## CsNaCdS2 (I-4m2, No. 119)
DFT-LDA results
conventional cell volume: 254.8 Å³
number of formula units Z: 2

## Hf2Ni2Al (P4/mbm)
DFT (PBE) results
conventional cell volume (Z = 2): 160.9 Å³
volume per atom: 16.09 Å³

## BaCu2SnSe4 (Ama2, No. 40)
DFT (PBEsol) results
conventional cell volume (Z = 4): 820.8 Å³
volume per atom: 25.65 Å³

## AlGa3P4 (P-43m)
DFT (PBE) results
conventional cell volume: 166.8 Å³
number of formula units Z: 1
volume per atom: 20.85 Å³